Calculated properties

Task: estimate the MACE-MPA-0 (machine-learned potential) result for TmCsTe2 (R-3m).
Answer: unit cell volume (hexagonal axes, Z = 3) 472.2 Å³

Q: What does MACE-MPA-0 (machine-learned potential) give for InGaBN3 (Cm, No. 8)?
A: The unit cell volume is 127.0 Å³, the number of atoms in the cell is 12 and the volume per atom is 10.59 Å³.

Q: What does r2SCAN+rVV10 give for Cu(NH3)2Br (C2/c)?
A: The unit cell volume (Z = 4) is 434.4 Å³.

Q: What does r2SCAN give for SrAg4PdAl4Si4O18 (I41/amd)?
A: The unit cell volume (128 atoms) is 2263 Å³.

Task: estimate the PBE+D3(BJ) result for Na2Cd3Se4 (P-43m).
Answer: unit cell volume (Z = 1) 248.9 Å³

Task: estimate the rSCAN result for ZnAl (Fd-3m).
Answer: unit cell volume (16 atoms) 254.5 Å³

Q: What does PBEsol give for Pb2TiSnO6 (I4mm)?
A: The unit cell volume (Z = 2) is 258.7 Å³ and the volume per atom is 12.94 Å³.

Q: What does PET-MAD-S 1.6 (machine-learned potential) give for TaC (F-43m)?
A: The unit cell volume is 111.8 Å³ and the number of formula units Z is 4.

Q: What does r2SCAN give for LaCo2GeP (I4mm, No. 107)?
A: The unit cell volume (Z = 2) is 163.4 Å³.

Q: What does r2SCAN give for Hf2Rh3 (C2/m, No. 12)?
A: The unit cell volume is 326.8 Å³, the number of atoms in the cell is 20 and the volume per atom is 16.34 Å³.

Q: What does PET-OMat-S (machine-learned potential) give for Ti2Ag (I4/mmm)?
A: The unit cell volume is 103.9 Å³ and the number of formula units Z is 2.

Q: What does MACE-MPA-0 (machine-learned potential) give for BiAsO4 (I41/amd)?
A: The unit cell volume (Z = 4) is 354.5 Å³.

Q: What does r2SCAN give for ScFe4Ga8 (I4/mmm)?
A: The unit cell volume is 374.7 Å³, the number of atoms in the cell is 26 and the volume per atom is 14.41 Å³.

Task: estimate the r2SCAN+rVV10 result for Ag2Zn3SiAs4 (P-1, No. 2).
Answer: unit cell volume (Z = 4) 812.0 Å³

Task: estimate the r2SCAN+rVV10 result for Ca2AsP (P-6m2, No. 187).
Answer: unit cell volume 199.1 Å³ and number of formula units Z 2

Q: What does PET-MAD-S 1.6 (machine-learned potential) give for BaCaGa4P4 (P-3m1)?
A: The unit cell volume is 222.9 Å³, the number of atoms in the cell is 10 and the volume per atom is 22.29 Å³.

Task: estimate the PBEsol result for ScAgV2O7 (C2, No. 5).
Answer: unit cell volume 297.8 Å³, number of formula units Z 2 and volume per atom 13.54 Å³

Task: estimate the PBEsol result for C3Ge2Si (P3m1).
Answer: unit cell volume 68.19 Å³ and number of atoms in the cell 6

Task: estimate the r2SCAN result for Ga3BN2P2 (P-4m2, No. 115).
Answer: unit cell volume 107.5 Å³ and number of atoms in the cell 8

Task: estimate the PET-OMAD-S (machine-learned potential) result for In2B4As3N3 (P3m1, No. 156).
Answer: unit cell volume (Z = 1) 147.9 Å³

Q: What does r2SCAN+rVV10 give for C24H35I2NO5 (P1, No. 1)?
A: The unit cell volume is 661.3 Å³, the number of atoms in the cell is 67 and the volume per atom is 9.870 Å³.

Q: What does r2SCAN give for BaAg4Zn2 (I4/mmm, No. 139)?
A: The unit cell volume (Z = 2) is 284.1 Å³.

Task: estimate the HSE06 result for IrSnS (P2_1/c, No. 14).
Answer: unit cell volume (Z = 4) 222.9 Å³

Q: What does r2SCAN give for Zn2GaO2N (Cmc21)?
A: The unit cell volume is 279.6 Å³, the number of formula units Z is 4 and the volume per atom is 11.65 Å³.

Task: estimate the r2SCAN result for PdCuZnAl (P4mm, No. 99).
Answer: unit cell volume 53.56 Å³ and number of formula units Z 1

Task: estimate the PBEsol+D3(BJ) result for Sr2SnO4 (Cmce).
Answer: unit cell volume (Z = 4) 410.9 Å³

Task: estimate the LDA result for InGa2BAs3P (Cm, No. 8).
Answer: unit cell volume 326.4 Å³, number of formula units Z 2 and volume per atom 20.40 Å³

Task: estimate the r2SCAN+D3(BJ)-ATM result for Na2LiRhH6 (Fm-3m, No. 225).
Answer: unit cell volume 365.4 Å³, number of formula units Z 4 and volume per atom 9.134 Å³

Q: What does r2SCAN+rVV10 give for KI7O18 (P3, No. 143)?
A: The unit cell volume (26 atoms) is 402.2 Å³ and the volume per atom is 15.47 Å³.

Q: What does r2SCAN give for Ag4O (P-43m)?
A: The unit cell volume (Z = 1) is 85.40 Å³.

Q: What does SevenNet-l3i5 (machine-learned potential) give for SnPb3Se2Te2 (I4/mmm, No. 139)?
A: The unit cell volume (16 atoms) is 515.3 Å³.

Q: What does vdW-DF-C09 give for ZrSe2Br2 (C2/m, No. 12)?
A: The unit cell volume is 517.9 Å³ and the number of formula units Z is 4.